[Boltzmann equation in PET-MAD, on a structure that the potential relaxed and DFT didn't] Na6MgBr8 (Fm-3m), temperature: 300: mode-averaged relative phonon linewidth ⟨Γ/ω⟩ (MLFF + BTE, 300 K) = 8.12 %
[Boltzmann equation in PET-MAD, on a structure that the potential relaxed and DFT didn't] RbSiH3 (R3m), temperature: 300: mode-averaged relative phonon linewidth ⟨Γ/ω⟩ (MLFF + BTE, 300 K) = 87.00 %